Simulation summary

DFT-r2SCAN predicts that the (010) surface of BaBi2B4O10 in P21/c (ending in O (out of BaBO2) over half a plane of O, O, BaBO (out of BaBO2) and B, from the bulk band edges) has a surface ionization energy of 6.95 eV. HSE06 with spin–orbit coupling gives the AlₓGa₁₋ₓN (x = 0.75)/In₀.₃₁₂₅Al₀.₄₃₇₅Ga₀.₂₅N heterojunction (substrate: GaN(0001)) an electron barrier from the first layer into the second of -1.253 eV, a calculated first layer's gap of 4.544 eV and a calculated second layer's gap of 2.752 eV. DFT-r2SCAN gives a neutral Zr-site vacancy in ZrAu₂Cd in Fm-3m a change of the net moment by a vacancy of 0.00 μB. r²SCAN+rVV10 with HSE06 band edges gives W(110) on MgSiN2(010) (β-NaFeO2 structure) an electron barrier of 2.82 eV. DFT-r2SCAN gives the (10-14) facet of ZrNb₃(PO₄)₆ in R3 (terminated by 2 O over 2 P, from the bulk band edges) a surface ionization energy of 5.66 eV. DFT-r2SCAN gives TlInCr₂O₈·2H₂O in C2/m an electron density of states mass of 14 m_e, an effective density of conduction states at 300 K of 1.3e+21 per cm³, a distance to the next conduction band of 0.00 eV, a hole mass of 2.3 m_e, a hole density of states mass of 3.7 m_e and an effective density of valence states at 300 K of 1.8e+20 per cm³. SevenNet-l3i5 (machine-learned potential) gives Pd₅Al₇ in I4mm a lowest optical phonon at the zone centre (negative if imaginary) of 58.26 cm⁻¹. r²SCAN shifted to the HSE06 gap gives Rb₄KAg₃F₁₂ in I4/mmm a calculated onset above band gap of 0.05 eV, an onset of direct absorption at 10 per μm of 1.41 eV, a direct absorption at 589 nm of 57 per μm and an efficiency of an ideal solar cell 0.5 μm thick by direct absorption of 31.9 %. DFT-r2SCAN predicts that Fr₂AmB₂O₇ in C2/c has an energy above hull of 0.0 meV/atom, a density of 6.35 g/cm³ and a formation energy with spin-orbit coupling of -2.430 eV/atom. r²SCAN+rVV10 gives Ga8BiAs7 in F-43m a bulk modulus of 69 GPa. DFT-r2SCAN predicts that CeAu₂Al₂ in P4/nmm has a states at the Fermi level per eV per atom of its element (Ce 5d) of 0.86, a states at the Fermi level per eV per atom of its element (Ce 4f) of 0.55, a states at the Fermi level per eV per atom of its element (Au 5d) of 0.097 and a states at the Fermi level per eV per atom of its element (Al 3p) of 0.43. DFT-r2SCAN predicts that ZnSiPSb in I2₁2₁2₁ has a formation energy of -0.13 eV per atom. DFT-PBEsol predicts that the (010) facet of HfNb₂Sn in P2₁/m (slab thickness = 5.4 Å) has a density of states within about 0.2 eV of the Fermi level of 1.204 states/eV per atom. PBEsol+SOC predicts that PdAg₂Zn₂ in R-3m has a density of states within about 0.2 eV of the Fermi level of 0.232 states/eV per atom. rev-vdW-DF2 predicts that the (010) facet of HfZr₃N₂ in Amm2 (slab thickness = 15.2 Å) (remark: doubtful: it includes the strain energy of another functional's geometry) has a surface energy of 2.34 J/m². DFT-r2SCAN predicts that Cs5H4 in P-3m1 has a calculated band gap of 0.00 eV.